{"formula": "Co-Ni compound Co₃Ni₂", "sg": "R3̄m, #166", "xc": "PBEsol+DMFT", "electronic heat capacity coefficient γ [mJ/(mol K²)]": 61.10}
{"formula": "Ta-Al-Co compound Ta₂AlCo₅", "sg": "C222, #21", "xc": "PBEsol+DMFT", "electronic heat capacity coefficient γ [mJ/(mol K²)]": 40.528}
{"formula": "CrNi7", "sg": "P4/mmm", "xc": "PBEsol+DMFT", "electronic heat capacity coefficient γ [mJ/(mol K²)]": 42.824}
{"formula": "C40 VSi₂", "sg": "P6₄22, #181", "case": "(112̄0) facet, t_film = 5.3 Å", "xc": "PBEsol+DMFT", "electronic heat capacity coefficient γ [mJ/(mol K²)]": 7.971}
{"formula": "Ag-Ni-Cu compound AgNi₃Cu₂", "sg": "P3̄m1, #164", "xc": "PBEsol+DMFT", "electronic heat capacity coefficient γ [mJ/(mol K²)]": 37.284}
{"formula": "Co7Al", "sg": "Fm-3m", "case": "+2.25% biaxial strain in the (001) plane, other dimensions held", "xc": "PBEsol+DMFT", "electronic heat capacity coefficient γ [mJ/(mol K²)]": 80.80}
{"formula": "Sr3Ru2O7", "sg": "I4/mmm", "xc": "PBEsol+DMFT", "electronic heat capacity coefficient γ [mJ/(mol K²)]": 59.10, "experiment": "Sr3Ru2O7 (Ccce): Sommerfeld coefficient = 220 mJ/(mol K²) (zero magnetic field, low-temperature C/T)"}
{"formula": "Mo₃VSe₃Te₅", "sg": "P3m1, #156", "case": "pressure: 1.5 GPa", "xc": "PBEsol+DMFT", "electronic heat capacity coefficient γ [mJ/(mol K²)]": 21.94}